Computed values

Compound, Space group, Functional, Remark, Total magnetic moment [μB/formula unit]
TiFe3Co8Al4, P4/mmm, DFT (r2SCAN), -, 16.01
AgMnMoO4, Imma, PBE+U, another spin order may be lower, 6.00
PtTeS, P31c, r2SCAN+D4, -, 0.00
KVBr3, P21/c, DFT (r2SCAN), -, 0.00
PtCu5Co4, P3m1, hybrid DFT (HSE06), another spin order may be lower, 7.49
Cs7Au5O2, Immm, DFT (PBE), -, 0.00
Cs2RbMn2F7, I4/mmm, r2SCAN+U, -, 0.00
HgCd4ZnTe2Se4, C2, r2SCAN+rVV10, -, 0.00
HfMo, Pm-3m, DFT (r2SCAN), -, 0.00
HgIrF6, R-3, r2SCAN+D3(BJ), other calculations of this phase find no net moment, 1.00
Hf2Ir2Co2ZnIn, P-4m2, MS0, other calculations of this phase find no net moment, 1.34
Hf3Co2Pd2As4, Pm, DFT (r2SCAN), -, 1.50
Y11AgTa4O28, P2, r2SCANh, -, 0.00
PbHf3O8, P-4m2, hybrid DFT (HSE06), -, 0.00
CeIr2Ge2, P4/nmm, DFT (r2SCAN), the magnetic order is undecided, 0.81
Ga3AlO6, P63/mcm, DFT (r2SCAN), -, 0.00